Sr2CuPdAl6 in Amm2 by DFT-r2SCAN -> unit cell volume 411.1 Å³, number of formula units Z 2, volume per atom 20.56 Å³
TiF2 in Fm-3m by DFT-r2SCAN -> unit cell volume (Z = 4) 135.4 Å³
La2Cu3ZnSn4 in P-4m2 by PET-MAD-S 1.6 (machine-learned potential) -> unit cell volume 217.2 Å³, number of atoms in the cell 10
ZrPtSi in Pnma by DFT-PBEsol -> unit cell volume 192.7 Å³, number of atoms in the cell 12